DFT results

When a silicon-on-beryllium antisite defect (Si_Be) in tetragonal BeCu2SiSe4 [I-42m] is calculated with r2SCAN with HSE06 band edges (remark: further charges may be stable), the transition level above valence band (0/-1) is 1.47 eV and the transition level below conduction band (0/-1) is 0.23 eV. When F on S's site in Al5As3S3 [Pmm2] (site 1b at 0 0.5 0.81) is calculated with HSE06 hybrid DFT, the transition level above valence band (+1/-1) is 2.05 eV and the transition level below conduction band (+1/-1) is 0.26 eV. When a substitutional aluminum impurity at the silicon site (Al_Si) in tetragonal SnBe2SiAs4 [I-4] is calculated with r2SCAN with HSE06 band edges, the transition level above valence band (0/-1) is 0.03 eV and the transition level below conduction band (0/-1) is 1.28 eV. When a substitutional cobalt impurity at the gallium site (Co_Ga) in cubic GaIn3O6 [Ia-3] is calculated with r2SCAN with HSE06 band edges, the transition level above valence band (+2/+1) is 0.38 eV, the transition level below conduction band (+2/+1) is 2.37 eV, the transition level above valence band (+1/0) is 1.23 eV, the transition level below conduction band (+1/0) is 1.51 eV and the transition level above valence band (0/-1) is 2.56 eV. We ran r2SCAN with HSE06 band edges on a substitutional molybdenum impurity at the arsenic site (Mo_As) in monoclinic BaZn2As2O8 [P2_1/c] (site 4e at 0.45 0.7 0.07) and found that its transition level above valence band (+1/0) is 4.27 eV and its transition level below conduction band (+1/0) is 0.92 eV. We ran r2SCAN with HSE06 band edges on an oxygen-site vacancy (V_O) in monoclinic HfMg2O4 [C2/m] (site 4i at 0.16 0 0.32) (remark: further charges may be stable) and found that its transition level above valence band (+2/+1) is 3.09 eV, its transition level below conduction band (+2/+1) is 2.40 eV, its transition level above valence band (+1/0) is 3.95 eV and its transition level below conduction band (+1/0) is 1.54 eV. We ran PBE0 on an oxygen-site vacancy (V_O) in hexagonal germania and found that its transition level above valence band (+2/0) is 2.90 eV. When a substitutional lithium impurity at the magnesium site (Li_Mg) in tetragonal Cd3MgTe4 [I-42m] is calculated with HSE06 hybrid DFT (remark: further charges may be stable), the transition level above valence band (+1/-1) is 0.19 eV and the transition level below conduction band (+1/-1) is 1.82 eV. When a substitutional lithium impurity at the cadmium site (Li_Cd) in monoclinic Sn2CdCaSe4 [P2/m] is calculated with r2SCAN+rVV10 with HSE06 band edges (remark: Its formation energy is below zero at every Fermi level, so either the crystal takes up this defect in bulk, or a competing phase that would limit it isn't listed), the transition level above valence band (0/-1) is 0.00 eV and the transition level below conduction band (0/-1) is 0.27 eV. We ran HSE06 hybrid DFT on a barium-site vacancy (V_Ba) in double perovskite barium magnesium tungstate [Fm-3m] (remark: further charges may be stable) and found that its transition level above valence band (+2/-2) is 0.89 eV and its transition level below conduction band (+2/-2) is 3.43 eV. We ran DD-RSH-CAM on an oxygen-site vacancy (V_O) in orthorhombic LiCl·H2O [Cmcm] (remark: further charges may be stable) and found that its transition level above valence band (+2/0) is 3.54 eV and its transition level below conduction band (+2/0) is 5.70 eV. We ran HSE06 hybrid DFT on a tellurium-site vacancy (V_Te) in cubic Cd7HgTe8 [F-43m] (site 16e at 0.87 0.87 0.87) (remark: further charges may be stable) and found that its transition level above valence band (+2/0) is 0.74 eV and its transition level below conduction band (+2/0) is 0.53 eV. When a sulfur-site vacancy (V_S) in cubic ZnMg3S4 [P-43m] is calculated with HSE06 hybrid DFT (remark: further charges may be stable), the transition level above valence band (+2/0) is 2.21 eV, the transition level below conduction band (+2/0) is 1.89 eV, the transition level above valence band (0/-1) is 3.98 eV and the transition level below conduction band (0/-1) is 0.12 eV. We ran HSE06 hybrid DFT on a substitutional sulfur impurity at the fluorine site (S_F) in cubic PdRb2F6 [Fm-3m] and found that its transition level above valence band (+1/0) is 2.12 eV, its transition level below conduction band (+1/0) is 2.49 eV, its transition level above valence band (0/-1) is 4.52 eV and its transition level below conduction band (0/-1) is 0.09 eV. When a sulfur-on-antimony antisite defect (S_Sb) in triclinic Sb2S3 (antimony sulfide) [P-1] (site 2i at 0.06 0.14 0.15) is calculated with r2SCAN+rVV10 with HSE06 band edges (remark: further charges may be stable), the transition level above valence band (+1/-1) is 1.14 eV and the transition level below conduction band (+1/-1) is 1.30 eV. When an interstitial hydrogen atom (H_i) in tetragonal CdHgMg2Se4 [I-42m] is calculated with HSE06 hybrid DFT (remark: further charges may be stable), the transition level above valence band (+1/-1) is 1.87 eV and the transition level below conduction band (+1/-1) is 0.11 eV. When Li on Zn's site next to a vacancy of In in InGaZnO4 [P2/m] (an ordered alloy) is calculated with PBE0 (remark: the host may rearrange around Li_Zn–v_In(-1); Li_Zn–v_In can rearrange into a lower defect), the transition level above valence band (-1/-3) is 2.11 eV. When a substitutional chlorine impurity at the oxygen site (Cl_O) in monoclinic GaNbO4 (gallium niobate) [C2/m] (site 4i at 0.14 0 0.02) is calculated with HSE06 hybrid DFT (remark: further charges may be stable), the transition level above valence band (+1/0) is 3.93 eV and the transition level below conduction band (+1/0) is 1.19 eV. We ran r2SCAN+rVV10 with HSE06 band edges on a substitutional lanthanum impurity at the mercury site (La_Hg) in monoclinic SnHgCu2Te2Se2 [C2] and found that its transition level above valence band (+1/0) is 0.37 eV and its transition level below conduction band (+1/0) is 0.00 eV. We ran r2SCAN with HSE06 band edges on a copper-site vacancy (V_Cu) in nowackiite (Zn3Cu6As4S12) (site 9b at 0.04 0.59 0) and found that its transition level above valence band (0/-1) is 0.07 eV and its transition level below conduction band (0/-1) is 1.57 eV. When Li on Mg's site next to Na on Mg's site in MgO [Fm-3m] is calculated with r2SCAN meta-GGA, the transition level above valence band (0/-1) is 0.19 eV and the transition level above valence band (-1/-2) is 0.60 eV. We ran HSE06 hybrid DFT on a zinc-site vacancy (V_Zn) in monoclinic Zn2GeSiN4 [P2_1] (site 2a at 0.08 0 0.37) (remark: further charges may be stable) and found that its transition level above valence band (+1/-1) is 0.95 eV, its transition level below conduction band (+1/-1) is 3.20 eV, its transition level above valence band (-1/-2) is 1.58 eV and its transition level below conduction band (-1/-2) is 2.58 eV. We ran DD-RSH-CAM on Nb on Hf's site in Y4Hf3O12 [P-1] (site 2i at 0.49 0.99 0.75) and found that its transition level above valence band (+1/0) is 4.55 eV, its transition level below conduction band (+1/0) is 2.82 eV, its transition level above valence band (0/-1) is 5.55 eV, its transition level below conduction band (0/-1) is 1.82 eV, its transition level above valence band (-1/-3) is 6.28 eV and its transition level below conduction band (-1/-3) is 1.09 eV. When a substitutional cerium impurity at the thallium site (Ce_Tl) in cubic VTl3Se4 [I-43m] is calculated with r2SCAN+rVV10 with HSE06 band edges, the transition level above valence band (+3/+2) is 0.15 eV, the transition level below conduction band (+3/+2) is 2.15 eV, the transition level above valence band (+2/+1) is 1.13 eV, the transition level below conduction band (+2/+1) is 1.17 eV, the transition level above valence band (+1/0) is 1.53 eV and the transition level below conduction band (+1/0) is 0.77 eV.